First-principles data

Formula & Space group & Functional & 5p orbital population per In atom (occupied states) & Barycentre of the filled part of the In 5p band referenced to the Fermi energy [eV] \\
\hline
IrZnIn & Pmmm & r2SCAN meta-GGA & 2.2 & -4.09 \\